First-principles data

DFT-r2SCAN predicts that LiHoCdP₂ in P4/nmm has a unit cell volume (10 atoms) of 202.8 Å³. DFT (LDA) predicts that TiMo in Cmmm has a volume of the unit cell of 60.05 Å³ and a number of formula units Z of 2. DFT-HSE06 predicts that Cu2HgGeTe3S in Cm has a cell volume V (16 atoms) of 423.4 Å³. DFT-r2SCAN predicts that NiCu₄Al₂ in I4mm has a volume of the conventional unit cell of 172.2 Å³ and a number of atoms in the cell of 14. DFT-r2SCAN predicts that U2Rh3Si5 in Ibam has a volume of the unit cell of 663.2 Å³, a number of formula units Z of 4 and a volume per atom of 16.58 Å³. DFT-PBEsol predicts that Sr₂ZrHfO₆ in P4/mbm has a cell volume V of 271.8 Å³ and a number of atoms in the cell of 20. DFT-PBE predicts that HfTi in R-3m has a cell volume (hexagonal axes) of 120.3 Å³ and a number of formula units Z of 3. DFT-r2SCAN gives Ca₃N₂ in P-3m1 a volume of the unit cell of 86.26 Å³ and a number of atoms in the cell of 5. DFT-HSE06 predicts that BeZn₄Se₅ in I-4 has a volume of the conventional unit cell of 435.0 Å³ and a number of formula units Z of 2. DFT-r2SCAN gives Ti₂TaVO₈ in Imm2 a volume of the conventional unit cell of 257.4 Å³ and a number of atoms in the cell of 24. MACE-MPA-0 (machine-learned potential) gives Be in P6₃/mmc a unit cell volume (2 atoms) of 15.52 Å³ and a volume per atom of 7.759 Å³. DFT-r2SCAN predicts that Co₅Rh in Amm2 has a cell volume (12 atoms) of 136.1 Å³ and a volume per atom of 11.34 Å³. DFT-PBE gives Ba₂TeBr₂Cl in I4/mmm a cell volume of 920.6 Å³ and a number of formula units Z of 4. optB86b-vdW predicts that SbBN₂ in P-6m2 has a volume of the unit cell of 48.65 Å³ and a number of atoms in the cell of 4. DFT (LDA) predicts that NbAs in I4₁md has a conventional cell volume (Z = 4) of 135.2 Å³ and a volume per atom of 16.90 Å³. r2SCAN+rVV10 gives LaCuSiTe₄ in Ama2 a cell volume (Z = 4) of 841.7 Å³. DFT-r2SCAN gives Cu₂MgIn₂S₅ in Cm a cell volume V (Z = 2) of 430.4 Å³. PET-OMAD-S (machine-learned potential) predicts that NaLiTe in P4/nmm has a volume of the unit cell of 146.6 Å³, a number of formula units Z of 2 and a volume per atom of 24.44 Å³. DFT-PBEsol predicts that Sc4TiMnNi6 in P-3m1 has a cell volume (Z = 1) of 168.3 Å³ and a volume per atom of 14.02 Å³. DFT-r2SCAN gives SrAg in Pm-3m a conventional cell volume (2 atoms) of 59.25 Å³ and a volume per atom of 29.62 Å³. DFT-r2SCAN gives KH4F5 in I41/a a cell volume of 494.0 Å³ and a number of formula units Z of 4. r2SCAN+rVV10 predicts that CaPb2Sb2 in R-3m has a cell volume V (hexagonal axes) of 490.9 Å³ and a number of atoms in the cell of 15. DFT-HSE06 gives Ti2FeIr2PdAl2 in P-4m2 a unit cell volume of 110.7 Å³, a number of atoms in the cell of 8 and a volume per atom of 13.84 Å³. DFT-r2SCAN gives CsKLi2Mn4As4 in P4mm a cell volume V of 274.9 Å³ and a number of formula units Z of 1.